First-principles data

Compound, Space group, Theory, Fermi-level DOS projected onto La 5d orbitals (per eV per La atom), Fermi-level DOS projected onto La 4f orbitals (per eV per La atom), Fermi-level DOS projected onto Ge 4s orbitals (per eV per Ge atom), Fermi-level DOS projected onto Ge 4p orbitals (per eV per Ge atom), Fermi-level DOS projected onto Si 3p orbitals (per eV per Si atom), Fermi-level DOS projected onto Se 4p orbitals (per eV per Se atom)
La₄GeSiSe₂, Imma, r2SCAN+rVV10, 0.11, 0.030, 0.00, 0.26, 0.24, 0.042